Simulation summary

formula & space group & system & method & remark & result & experiment \\
\hline
Co-Au-Sn compound Co$_3$AuSn$_2$ & P$\bar{3}$m1 & (10$\bar{1}$0) slab, 3.7 Å thick layer & LDA & doubtful: it includes the strain energy of another functional's geometry & surface energy σ 1.79 J/m^2 & - \\
rubidium sodium neptunium iodide (RbNa$_2$NpI$_6$) & R3 & - & r²SCAN+U & - & local magnetic moment on Np 3.87 μB & - \\
potassium barium phosphide (KBaP) & P$\bar{6}$2m & - & HSE06 & - & computed E$_{gap}$ 1.32 eV & - \\
potassium iron platinum oxide (KFePt$_3$O$_8$) & Cm & - & r²SCAN shifted to the HSE06 gap & - & threshold energy for direct absorption of 1 per micrometer 2.90 eV; computed energy difference ΔE (absorption onset minus band gap) 0.03 eV; threshold energy for direct absorption of 10 per micrometer 3.18 eV; α at 589 nm (direct transitions only) 0.00 per μm; photovoltaic efficiency limit of a 0.5 μm film from direct optical transitions 5.6 % & - \\
RbTl4Np3O12 & Im-3m & - & r2SCAN & - & DOS at the Fermi level (SOC included) 0.73 per eV per atom & - \\
Ca-In compound CaIn$_4$ & Imma & - & r2SCAN & - & electric field gradient (EFG) V$_{zz}$ at calcium nuclei -0.59 ×10²¹ V/m²; EFG asymmetry parameter η at the Ca site 0.74; magnitude of the Ca quadrupole coupling constant 0.579 MHz; highest-frequency Ca NQR line 0.117 MHz & - \\
CuCo2(AsO4)2 & P-1 & at 600 K & r²SCAN+U & - & lattice component of thermal conductivity (κ$_l$) 3.6 W/(m K); isotopically pure lattice thermal conductivity 3.6 W/(m K); phonon thermal conductivity for a grain size of 100 nm 2.9 W/(m K); lattice thermal diffusivity 1.2 mm²/s; volumetric heat capacity at constant volume 3.13 MJ/(m³ K); anharmonic linewidth/frequency (heat-capacity-weighted, %) 4.0 & - \\
TiSnTe2 & R-3m & - & r²SCAN+rVV10 & - & 5s orbital population per Te atom (occupied states) 1.8; Te 5s-band center vs. E$_F$ (occupied states) -11.70 eV; 5p orbital population per Te atom (occupied states) 4.4; Te 5p-band center vs. E$_F$ (occupied states) -3.30 eV & - \\
magnesium tantalum oxide (MgTa$_2$O$_5$) & Cmcm & - & HSE06 & doubtful: it includes the strain energy of another functional's geometry & E$_f$ -2.51 eV per atom & - \\
Ca3Al2Ge2 & Immm & - & r2SCAN & - & shear elastic modulus 38 GPa; elastic modulus (E) 90 GPa & - \\
Ba$_2$AgS$_2$I$_2$ & I4/mmm & - & r²SCAN+rVV10 & - & DOS at the Fermi level (SOC included) 0.11 per eV per atom & - \\
gadolinium tantalum oxide (GdTa$_3$O$_9$) & C2/m & - & r2SCAN & - & largest local spin moment inside an integration sphere 6.89 μB & - \\
Y3CuGeS7 & P63 & Mg on Y's site & HSE06 & further charges may be stable & (0/−1) thermodynamic transition level above the valence band edge 0.52 eV; (0/−1) thermodynamic transition level below the conduction band edge 2.34 eV & - \\
calcium titanium vanadium oxide (Ca$_2$TiVO$_6$) & C2/m & - & r²SCAN+U & - & magnetic moment per atom 0.00 Bohr magnetons per atom & - \\
calcium rhodium palladium phosphide (Ca$_2$RhPdP$_2$) & Pmc2$_1$ & - & r2SCAN & - & average Bader charge of Ca 1.43 e; average Bader charge of Rh -0.63 e; average Bader charge of Pd -0.59 e; average Bader charge of P -0.83 e & - \\
SnNb2O6 & C2/c & -1.2% uniaxial strain along [100] & HSE06 & - & computed E$_{gap}$ 2.49 eV & unstrained SnNb2O6 (C2/c): optical gap 2.3 eV (powder, diffuse reflectance) \\
V-Ir-Zn compound VIr$_2$Zn & P4/mmm & - & r2SCAN & - & frequency of the lowest Γ-point optical mode (negative values denote imaginary frequencies) 85.36 cm^-1 & - \\
Lu-Y-Co compound LuYCo$_4$ & Immm & - & r2SCAN & - & compression modulus 110 GPa & - \\
Sn$_4$CdSe$_2$Te$_3$ & R3m & - & MACE-MPA-0 (machine-learned potential) & without LO-TO splitting & ω$_{max}$(Γ) 137 cm^-1 & - \\
MgUB$_2$O$_7$ & Pbcm & at 300 kelvin & r2SCAN & - & cubic anharmonic force as a percentage of the harmonic force at classical thermal displacements 14 & - \\
Sc-Mg-Pd compound Sc$_2$MgPd & P4/mmm & - & r2SCAN & - & average Bader charge of Sc 1.31 e; average Bader charge of Mg 1.10 e; average Bader charge of Pd -2.85 e & - \\
Mg-Ni compound MgNi$_3$ & R$\bar{3}$m & - & r2SCAN & - & maximum ρλ over the transport axes 12.0 ×10⁻¹⁶ Ω m²; transport spin polarization 29 % & - \\
NiSi$_2$ on Si (110), with segregated B & - & - & r2SCAN & - & interface energy per unit area 0.995 J/m^2 & - \\
NdPdBi (110) covered by Cr$_2$AlC (0001) & - & - & r²SCAN+rVV10 & this method failed a lab check: work of separation & interfacial work of separation 2.80 J/m^2 & - \\
CsTmMnTe3 & Cmcm & - & r²SCAN+rVV10 & - & magnitude of the Mn quadrupole coupling constant 18.7 MHz; highest-frequency Mn NQR line 5.55 MHz & - \\
Pd-Au-In compound Pd$_3$Au$_{12}$In & P4/mmm & - & r2SCAN & - & C$_{abs}$/V of a small sphere in water (400–700 nm) 25 μm²/μm³; C$_{abs}$/V of a small sphere in water (700–1350 nm) 3.5 μm²/μm³ & - \\
yttrium actinium iron oxide (YAcFe$_2$O$_6$) & Cm & - & r²SCAN+U & - & ΔE$_{hull}$ 47 meV atom⁻¹; density 7.19 g/cm³; formation enthalpy with spin-orbit coupling -2.811 eV per atom & - \\
CdO & Fm-3m & electrons & HSE06 + SOC & - & Seebeck coefficient S at T = 900 K and doping concentration 1e+18 cm⁻³ -346 μV K⁻¹; Seebeck coefficient S at T = 900 K and doping concentration 1e+19 cm⁻³ -218 μV K⁻¹; Seebeck coefficient S at T = 900 K and doping concentration 1e+20 cm⁻³ -75 μV K⁻¹ & - \\
BaSrMgSi$_2$O$_7$ & P2$_1$ & - & r2SCAN & - & conduction-band Fröhlich electron–phonon coupling constant 2.69; binding energy of the electron polaron 148 meV; polaronic electron mass 0.80 m_e; Fröhlich coupling constant α for holes 11.0; mean energy of the longitudinal polar phonons 53 meV & - \\
Pu-Pd compound PuPd$_5$ & Cmmm & - & r2SCAN & - & local magnetic moment on Pu 4.25 μB & - \\
La3Au2N & C2/c & - & r2SCAN & - & colour parameter L* 67; CIE a* 5; CIE b* 8; CIELAB chroma C* 9 & - \\
yttrium chromium aluminum carbide (Y$_2$CrAlC) & P4/mmm & - & r2SCAN & - & magnetic moment per atom 0.00 Bohr magnetons per atom & - \\